Simulation summary

compound & symmetry & functional & result \\
\hline
Ti3Ge & Pm-3n, cubic & GGA-PBEsol & volume of the conventional unit cell 123.8 Å³; number of atoms in the cell 8 \\
Ni4GeSi3 & Pm & GGA-PBEsol & unit cell volume 97.17 Å³; number of atoms in the cell 8; volume per atom 12.15 Å³ \\
LaPtAuSn & F-43m & GGA-PBE & unit-cell volume (16 atoms) 366.9 Å³ \\
HfPd6Cd & P4/mmm & PET-OMat-S (machine-learned potential) & volume of the conventional unit cell 130.2 Å³; number of atoms in the cell 8; volume per atom 16.28 Å³ \\
Mg4SiGe3P2As6 & P1, triclinic & HSE06 & cell volume V 377.4 Å³; number of atoms in the cell 16 \\
MnFePdNi5 & Amm2, orthorhombic & r²SCAN & unit-cell volume 186.6 Å³; number of formula units Z 2; volume per atom 11.66 Å³ \\
Y5Ge3 & P6_3/mcm, hexagonal & LDA & unit cell volume (Z = 2) 377.9 Å³ \\
SrSn4Se5 & Immm, orthorhombic & GGA-PBEsol & unit cell volume 544.0 Å³; number of atoms in the cell 20 \\
IrO(AsO4) & C2/c, monoclinic & r2SCAN+rVV10 & unit-cell volume (Z = 4) 351.1 Å³ \\
AgTeCl6 & Fm-3m, cubic & r²SCAN & cell volume 1042 Å³; number of atoms in the cell 32; volume per atom 32.57 Å³ \\
HfNb3O8 & C2/m, monoclinic & GGA-PBE & conventional cell volume (24 atoms) 292.9 Å³ \\
ZrReS2Te2 & P3m1, trigonal & SCAN+rVV10 & unit-cell volume (6 atoms) 142.7 Å³ \\
HgCu4S5 & I-4 & PBEsol+D3 & volume of the unit cell (20 atoms) 359.3 Å³ \\
L21 Ru2VGe & - & vdW-DF3-opt2 & unit cell volume 214.6 Å³; number of formula units Z 4 \\
L10 FePt & P4/mmm, tetragonal & MEAM (force field) & conventional cell volume 26.67 Å³; number of atoms in the cell 2; volume per atom 13.34 Å³ \\
LiOH & R3m, rhombohedral & MACE-MPA-0+D3(BJ) (machine-learned potential) & volume of the conventional unit cell (hexagonal axes, Z = 3) 70.37 Å³ \\